First-principles data

formula, symmetry, system, theory, remark, work function φ [eV], expt.
Ta3Al (001), No. 63, -, DFT (r2SCAN), -, 4.89, -
CrFe2P3 (021), No. 62, -, DFT (r2SCAN), -, 5.17, -
CuAuO2 (10-10), No. 194, 7.7 Å thick layer, DFT (r2SCAN), -, 6.01, -
SrMgAg2Zn2 (11-20), No. 164, 4.5 Å thick layer, hybrid DFT (HSE06), -, 3.47, -
epsilon-dititanium nitride (110), -, -, DFT (r2SCAN), -, 3.59, -
Ba2GaBiP (10-1), No. 11, "Bi-terminated, with Ba beneath", r2SCAN+rVV10, -, 2.71, -
LaMg2Al9 (10-11), No. 166, "terminated by a half layer of La, with Al beneath", DFT (r2SCAN), -, 3.45, -
Y4Ga2O (112), No. 139, -, DFT (r2SCAN), -, 3.80, -
V2FeGe, Ama2, "(011) surface, ending in half a plane of Fe over V2Ge", DFT (r2SCAN), -, 4.23, -
Mg3Y3Zn2Al, -, "(10-10) film, about 13 Å thick (on the ordered crystal's own axes)", hybrid DFT (HSE06), "doubtful: the cells may differ in a second way, such as a distortion that only some of them made, so their differences needn't come from the stated change", 3.15, -
YZrAs, P4/nmm, "(100) surface, 8.1 Å film", DFT-PBEsol, -, 3.57, -
Ca6AuAg, I4/mmm, "(100) surface, 13.0 Å film", r2SCAN+D3(BJ)-ATM, -, 2.85, -
eta-AuSn4 (010), No. 68, -, DFT (r2SCAN), -, 4.05, -
InSb-IV, Cmcm, "(001) surface, ending in In over Sb", r2SCAN+rVV10, -, 3.78, InSb (F-43m): work function 4.62 eV
MnV3(PO4)4 (010), No. 6, "terminated by 2 O, with V2P2O4 beneath", DFT (r2SCAN), -, 6.29, -
Ni3Bi2Te2, -, "(001) film, about 12 Å thick (on the ordered crystal's own axes)", hybrid DFT (HSE06), -, 4.40, -
Y2PdSi3, Fmmm, "(100) surface, ending in 2 Y over PdSi3", DFT (r2SCAN), -, 3.64, -
Sc6In2O (111), No. 225, -, DFT (r2SCAN), -, 3.82, -
HfTi4Bi4 (310), No. 87, -, DFT (r2SCAN), -, 4.03, -
TiPd (110), No. 123, 21.7 Å thick layer, rev-vdW-DF2, -, 4.32, -
ScBeSi (10-13), No. 194, -, DFT (r2SCAN), -, 3.89, -
CaCu2Si, R-3m, "(11-20) surface, 6.1 Å film", DFT-PBEsol, -, 4.18, -
Y2Zn2Te (01-18), No. 166, -, DFT (r2SCAN), -, 3.85, -
MoIr2, Pnma, (010) surface, DFT (r2SCAN), -, 5.08, -
SrAuZn2Al, Imm2, "(011) surface, ending in Zn over Zn and Au", DFT (r2SCAN), -, 4.02, -
Zr4C3S (0001), No. 194, -, DFT (r2SCAN), -, 5.01, -
TiNbRu2 (110), No. 225, -, r2SCAN+rVV10, -, 4.56, -
V3Fe (100), No. 223, "V-terminated, with V2Fe beneath", DFT (r2SCAN), -, 3.65, -
YCoGe, Pnma, "(101) surface, ending in YGe over Y", DFT (r2SCAN), -, 2.98, -
MnInCr4S8 (111), No. 216, "terminated by a half layer of Cr, with Mn beneath", DFT (r2SCAN), -, 4.44, -
FeB-type YbCu (100), -, "Yb-terminated, with Cu beneath", DFT (r2SCAN), -, 2.58, -
Ta3V2C5, -, "(100) film, about 9 Å thick ({211} on the underlying cubic axes), with W for the outermost Ta", DFT-PBEsol, -, 4.58, -